[r²SCAN+rVV10] double perovskite RuDySr2O6: volume of the conventional unit cell (Z = 2) = 271.4 Å³
[SCAN] CsCl-type RhHo: unit cell volume = 38.00 Å³, number of atoms in the cell = 2
[r²SCAN+D4] α-strontium metasilicate: volume of the unit cell (Z = 12) = 886.2 Å³, volume per atom = 14.77 Å³
[rev-vdW-DF2] Bi2CaS4 (R-3m): unit cell volume (hexagonal axes, Z = 3) = 533.0 Å³
[PET-OMat-S (machine-learned potential)] cubic gallium(III) nitride: unit cell volume (Z = 4) = 94.06 Å³, volume per atom = 11.76 Å³
[DFT-PBEsol] Pd4CoIr7 (C2): unit cell volume = 334.1 Å³, number of formula units Z = 2
[r²SCAN+rVV10] C10H9NO2Se (P-1): conventional cell volume (Z = 2) = 443.9 Å³, volume per atom = 9.650 Å³
[OFR2] InHgCsF6 (P312): conventional cell volume = 187.8 Å³, number of formula units Z = 1
[DFT-PBEsol] Ga2InN3 (Cmc21): conventional cell volume (Z = 4) = 301.6 Å³
[DFT-HSE06] Si3P4 (Fd-3m): conventional cell volume (Z = 8) = 946.6 Å³, volume per atom = 16.90 Å³
[DFT-r2SCAN] CuLi4NaSb2 (Cc): unit-cell volume = 608.3 Å³, number of formula units Z = 4, volume per atom = 19.01 Å³
[DFT-PBE] ordered Mg0.5Zn0.5Se (P3m1): unit cell volume = 100.9 Å³, number of atoms in the cell = 4
[DFT-PBEsol] SnMgSe2 (P-6m2): unit cell volume (Z = 1) = 115.2 Å³
[DFT-r2SCAN] InTa4 (C2/m): volume of the conventional unit cell = 186.7 Å³, number of atoms in the cell = 10, volume per atom = 18.67 Å³
[DFT (LDA)] magnesium zirconate (P4mm): conventional cell volume = 67.41 Å³, number of formula units Z = 1
[DFT-r2SCAN] GaAuMg (F-43m): unit cell volume (Z = 4) = 237.8 Å³, volume per atom = 19.82 Å³
[r²SCANh] BeLi2S2 (Fdd2): unit cell volume (40 atoms) = 609.6 Å³
[DFT-PBEsol] ordered HgTl2Se0.5S0.5 (P2/m): unit-cell volume = 228.1 Å³, number of atoms in the cell = 8
[DFT-r2SCAN] Fe3TlTe3 (P21/m): volume of the unit cell = 340.9 Å³, number of formula units Z = 2, volume per atom = 24.35 Å³
[DFT-HSE06] TaPtAl (Cmcm): cell volume (24 atoms) = 371.3 Å³, volume per atom = 15.47 Å³
[MACE-MPA-0 (machine-learned potential)] zincblende beryllium sulphide (F-43m): volume of the conventional unit cell = 114.8 Å³, number of formula units Z = 4, volume per atom = 14.35 Å³
[DFT-r2SCAN] Ti2FeIr2CuGa2 (P-4m2): unit cell volume = 110.4 Å³, number of atoms in the cell = 8
[DFT-r2SCAN] pyrochlore indium germanate: unit cell volume = 923.1 Å³, number of atoms in the cell = 88
[DFT (LDA)] PdLi2Br6 (P-31m): cell volume (Z = 1) = 210.5 Å³